{"formula": "rhombohedral KHF₂", "sg": "R3̄m", "xc": "SevenNet-0 (machine-learned potential)", "unit cell volume (hexagonal axes) [Å³]": 214.4, "number of formula units Z": 3}
{"formula": "monoclinic Al₃Ga₂AsSb₄", "sg": "Cm", "xc": "DFT-PBEsol", "unit cell volume (20 atoms) [Å³]": 552.5, "volume per atom [Å³]": 27.63}
{"formula": "monoclinic Ti₂PoO₆", "sg": "C2", "xc": "r²SCANh", "unit cell volume [Å³]": 224.8, "number of atoms in the cell": 18}
{"formula": "rhombohedral TaLaCa₂O₆", "sg": "R3̄", "xc": "CAM-B3LYP", "unit cell volume (hexagonal axes) [Å³]": 436.0, "number of formula units Z": 3}
{"formula": "Rb3YF6", "sg": "I4/mmm", "xc": "DFT-r2SCAN", "unit cell volume (Z = 2) [Å³]": 469.6}
{"formula": "Cs4TaIn5P8", "sg": "I222", "xc": "r²SCAN+rVV10", "unit cell volume (Z = 2) [Å³]": 1083, "volume per atom [Å³]": 30.09}
{"formula": "cubic In₇Te", "sg": "Fm3̄m", "xc": "DFT-r2SCAN", "unit cell volume (32 atoms) [Å³]": 889.5, "volume per atom [Å³]": 27.80}
{"formula": "tetragonal SnMgN₂", "sg": "I4̄2d", "xc": "MACE-MPA-0+D3(BJ) (machine-learned potential)", "unit cell volume (Z = 4) [Å³]": 225.6}
{"formula": "hexagonal Sn₂Ir₃Sb", "sg": "P6̄2m", "xc": "DFT-r2SCAN", "unit cell volume (6 atoms) [Å³]": 119.9, "volume per atom [Å³]": 19.98}
{"formula": "tetragonal GaKS₂", "sg": "I4̄2d", "xc": "DFT-PBEsol", "unit cell volume [Å³]": 395.6, "number of formula units Z": 4}
{"formula": "orthorhombic PbCsBr₃", "xc": "PET-MAD-S 1.6 (machine-learned potential)", "unit cell volume [Å³]": 769.4, "number of atoms in the cell": 20}
{"formula": "rhombohedral SnGeSi₈", "sg": "R3m", "xc": "PET-OMAD-S (machine-learned potential)", "unit cell volume (hexagonal axes, 30 atoms) [Å³]": 645.3, "volume per atom [Å³]": 21.51}